Cu3NbS3Se in R3m by PET-MAD-S 1.6 (machine-learned potential) → volume of the conventional unit cell (hexagonal axes) 509.7 Å³, number of atoms in the cell 24, volume per atom 21.24 Å³
Cd3ZnO4 in Pmm2 by vdW-DF-cx → volume of the conventional unit cell 116.5 Å³, number of formula units Z 1
monoclinic VWMoSe6 in No. 8 by rev-vdW-DF2 → conventional cell volume 363.4 Å³, number of atoms in the cell 18, volume per atom 20.19 Å³
fluorite-type niobium dihydride by DFT (PBE) → conventional cell volume 94.24 Å³, number of formula units Z 4
tetragonal Sc4InN5 in No. 87 by r2SCAN meta-GGA → unit cell volume 234.3 Å³, number of atoms in the cell 20
hexagonal Cu3MgB in No. 194 by r2SCAN meta-GGA → unit cell volume (10 atoms) 118.6 Å³
Na2Pt3In in R-3m by r2SCAN meta-GGA → unit cell volume (hexagonal axes, Z = 3) 341.1 Å³
orthorhombic Ga3CoTi12 in No. 25 by r2SCAN meta-GGA → unit cell volume 255.4 Å³, number of formula units Z 1
orthorhombic Nb2LiO5 in No. 63 by r2SCAN meta-GGA → unit cell volume 400.6 Å³, number of formula units Z 4
tetragonal Sr2RbCsI6 in No. 123 by SevenNet-l3i5 (machine-learned potential) → unit cell volume 537.5 Å³, number of formula units Z 1, volume per atom 53.75 Å³
monoclinic PtY2O5 in No. 12 by r2SCAN meta-GGA → cell volume V 429.8 Å³, number of atoms in the cell 32, volume per atom 13.43 Å³
MoReO6 in Fm-3m by r2SCAN+U → unit cell volume (Z = 4) 427.5 Å³
In2YSi2 in I4/mmm by r2SCAN meta-GGA → unit cell volume 226.3 Å³, number of atoms in the cell 10
hexagonal ZnBaGe in No. 194 by r2SCAN meta-GGA → unit cell volume (12 atoms) 330.6 Å³
rhombohedral Bi4Ag4Hf2SrBa in No. 160 by PET-OMat-S (machine-learned potential) → volume of the conventional unit cell (hexagonal axes, 36 atoms) 1074 Å³
tetragonal Mg2KCsSb2 in No. 99 by r2SCAN meta-GGA → unit cell volume 210.7 Å³, number of formula units Z 1
tetragonal Hg9Ag2Sb4I8 in No. 81 by r2SCAN meta-GGA → volume of the unit cell (23 atoms) 898.6 Å³
CoMn3N4 in Pm-3m by r2SCAN meta-GGA → cell volume V 70.24 Å³, number of atoms in the cell 8
PdIn in R-3m by LAK → conventional cell volume (hexagonal axes) 113.1 Å³, number of atoms in the cell 6
LiSrAl3N4 in P-1 by vdW-DF-cx → volume of the unit cell 415.1 Å³, number of formula units Z 4, volume per atom 11.53 Å³
orthorhombic Ti2N2O in No. 36 by DFT (PBE) → unit cell volume (20 atoms) 334.0 Å³, volume per atom 16.70 Å³
tetragonal NiTa in No. 129 by HSE06 hybrid DFT → unit cell volume (Z = 2) 56.98 Å³
trigonal PtIrRh in No. 156 by r2SCAN meta-GGA → volume of the conventional unit cell 43.23 Å³, number of atoms in the cell 3, volume per atom 14.41 Å³
Co2P in I4/mmm by DFT-LDA → unit cell volume 64.93 Å³, number of formula units Z 2
trigonal Cr4Mo2V3 in No. 164 by PET-OMat-S (machine-learned potential) → cell volume V (9 atoms) 117.6 Å³, volume per atom 13.06 Å³
tetragonal AlCdAgTe3 in No. 122 by r2SCAN+rVV10 → conventional cell volume (48 atoms) 1518 Å³
orthorhombic Hf3ScN5 in No. 63 by r2SCAN meta-GGA → unit cell volume 432.7 Å³, number of atoms in the cell 36
ScGaAl2Sb4 in Cm by r2SCAN meta-GGA → conventional cell volume (Z = 2) 497.1 Å³
rhombohedral AlZnScO4 in No. 160 by PET-OMat-S (machine-learned potential) → conventional cell volume (hexagonal axes) 233.8 Å³, number of atoms in the cell 21, volume per atom 11.14 Å³
orthorhombic LuO3 in No. 63 by DFT (PBEsol) → volume of the conventional unit cell 176.5 Å³, number of formula units Z 4
Ag5CuSn2 in Pmm2 by DFT (PBE) → unit cell volume 149.1 Å³, number of formula units Z 1
hexagonal Nb3Te4 in No. 176 by DFT-LDA → volume of the conventional unit cell (14 atoms) 346.5 Å³